Calculated properties

In2LiTi in No. 65 by r²SCAN → magnetic moment per atom 0.00 μ_B/atom
IO2 in P21/c by r2SCAN+rVV10 → magnetic moment per atom 0.00 μ_B/atom
CsO6OsTe in No. 91 by HSE06+D3 → magnetic moment per atom 0.00 μ_B/atom
CuHgISe in No. 7 by r2SCAN+rVV10 → magnetic moment per atom 0.00 μ_B/atom
Lu2SbO2 in I4/mmm by r2SCAN+rVV10 → magnetic moment per atom 0.00 μ_B/atom
BCo4Gd in No. 191 by r²SCAN → magnetic moment per atom 0.41 μ_B/atom; vs experiment: saturation moment per atom = 0.542 μB
Cl3KSn in No. 162 by r2SCAN+rVV10 → magnetic moment per atom 0.00 μ_B/atom
Mo4NiH5 in I4/m by r²SCAN → magnetic moment per atom 0.00 μ_B/atom